Formula	Space group	Case	Method	Remark	Result
Na6ZnGe2	C2/m	-	r²SCAN	-	mean atomic volume 25 Å^3/atom
trigonal La<sub>2</sub>O<sub>3</sub>(0001) deposited on SrWO<sub>4</sub>(112)	-	-	r2SCAN+rVV10 with HSE06 band edges	-	valence band step from SrWO<sub>4</sub> to La<sub>2</sub>O<sub>3</sub> 1.38 eV; conduction band step from SrWO<sub>4</sub> to La<sub>2</sub>O<sub>3</sub> 0.708 eV
IrVO4	I41md	-	r2SCAN+U	-	incompressibility 258 GPa
CsRbHOCl	P1	+1.5% biaxial strain in the (001) plane	GAM	without LO-TO splitting	highest-frequency Γ mode without LO–TO splitting 3863 cm⁻¹